Calculated properties

W2MoSi2C5 (space group P3m1)
functional: DFT-PBEsol
unit cell volume (10 atoms): 116.8 Å³
volume per atom: 11.68 Å³

YCdAsSe (space group C2/m)
functional: r²SCAN+rVV10
unit cell volume (Z = 12): 1267 Å³

monoclinic Pb2H7NS (space group Cc)
functional: r²SCAN+rVV10
unit cell volume (44 atoms): 639.7 Å³
volume per atom: 14.54 Å³

rhombohedral CdZnSnGeO6 (space group R3)
functional: DFT-PBE
unit cell volume (hexagonal axes, 30 atoms): 361.8 Å³
volume per atom: 12.06 Å³

orthorhombic K2Li2TiTe4 (space group C222)
functional: PET-OMat-S+D3(BJ) (machine-learned potential)
volume of the unit cell (18 atoms): 551.5 Å³
volume per atom: 30.64 Å³

rhombohedral Sc2YInO6 (space group R3)
functional: DFT (r2SCAN)
volume of the unit cell (hexagonal axes): 379.4 Å³
number of atoms in the cell: 30

MgHg2Zn5Te8 (space group P3m1)
functional: DFT (r2SCAN)
volume of the unit cell: 493.9 Å³
number of formula units Z: 1

Ga4PAs2Sb (space group P-4m2)
functional: hybrid DFT (HSE06)
unit-cell volume (8 atoms): 189.4 Å³

Sc2ZrRu2CuAg (space group I4mm)
functional: DFT (r2SCAN)
volume of the unit cell (Z = 2): 234.6 Å³

CaZn2 (space group Imma)
functional: PBE+D3
cell volume V: 241.4 Å³
number of formula units Z: 4
volume per atom: 20.12 Å³

tetragonal La4Co3O10
functional: r²SCAN+U
cell volume: 408.7 Å³
number of atoms in the cell: 34

monoclinic GeSn3O8 (space group C2/m)
functional: rigid-ion Morse (force field)
cell volume: 270.7 Å³
number of formula units Z: 2